First-principles data

## Pd3Ga (space group P63/mmc)
DFT (r2SCAN) results
unit cell volume: 117.5 Å³
number of formula units Z: 2

## Al7P2As3Sb2 (space group R3m)
PET-MAD-S 1.6 (machine-learned potential) results
unit cell volume (hexagonal axes, Z = 3): 1007 Å³

## TiVO4 (space group Pmma)
MACE-MPA-0 (machine-learned potential) results
volume of the conventional unit cell: 141.0 Å³
number of formula units Z: 2

## guanine (C5H5N5O) (space group P21/c)
r²SCAN+rVV10 results
volume of the unit cell: 544.0 Å³
number of formula units Z: 4

## Al5As4Sb (space group I-4)
PET-OMAD-S (machine-learned potential) results
unit-cell volume (20 atoms): 480.4 Å³

## SrCaCu2 (space group Amm2)
DFT (PBEsol) results
unit-cell volume: 199.2 Å³
number of formula units Z: 2

## clinopyroxene SrMnGe2O6
r²SCAN+U results
unit cell volume: 523.6 Å³
number of formula units Z: 4

## Rh3Pd2Be3 (space group P4/mmm)
DFT (LDA) results
unit-cell volume (Z = 1): 89.52 Å³
volume per atom: 11.19 Å³

## ScHfO (space group P4/nmm)
DFT (PBEsol) results
volume of the conventional unit cell (6 atoms): 87.03 Å³

## Fe5Zn (space group Cmmm)
DFT (r2SCAN) results
cell volume (12 atoms): 143.4 Å³
volume per atom: 11.95 Å³

## Sc4SbTe3 (space group I4/mmm)
r²SCAN+D4 results
unit cell volume: 403.4 Å³
number of atoms in the cell: 16

## Hf4WC5 (space group R-3m)
MACE-MPA-0 (machine-learned potential) results
cell volume (hexagonal axes): 361.5 Å³
number of formula units Z: 3

## MgGdNi4 (space group F-43m)
LAK results
conventional cell volume: 355.5 Å³
number of formula units Z: 4
volume per atom: 14.81 Å³

## La15Cu16PdO48 (space group Cm)
r²SCAN+U results
volume of the unit cell: 1862 Å³
number of formula units Z: 2

## Sc2InSe (space group R3m)
DFT (PBEsol) results
unit cell volume (hexagonal axes): 261.7 Å³
number of formula units Z: 3
volume per atom: 21.81 Å³

## La4SbP2Te (space group P2/m)
r²SCAN+SOC results
unit cell volume (8 atoms): 248.8 Å³
volume per atom: 31.09 Å³